Simulation summary

YBO3 [R-3c] was studied in a learned potential, quasi-harmonic to first order, on a structure that the potential relaxed and DFT didn't, where its mean linear thermal expansivity at 300 K calculated with a machine-learned force field (MLFF) equals 2.1 ppm/°C, its mean α_L (ML potential, 300–1000 K) equals 3.2 ppm/°C, its Grüneisen parameter γ at 300 K (MLIP) equals 0.39, its α_V K_T (300 K, ML potential) equals 0.90 MPa/K, its a-axis CTE at 300 K (MLIP) equals -2.2 ppm/°C and its b-axis CTE at 300 K (ML potential) equals -2.2 ppm/°C.
ZrNb3C4 [R-3m] was studied in a learned potential, quasi-harmonic to first order, on a structure that the potential relaxed and DFT didn't, where its mean linear thermal expansivity at 300 K calculated with a machine-learned force field (MLFF) equals 5.7 ppm/°C, its mean α_L (ML potential, 300–1000 K) equals 6.8 ppm/°C, its Grüneisen parameter γ at 300 K (MLIP) equals 1.89, its α_V K_T (300 K, ML potential) equals 5.01 MPa/K, its a-axis CTE at 300 K (MLIP) equals 5.8 ppm/°C and its b-axis CTE at 300 K (ML potential) equals 5.8 ppm/°C.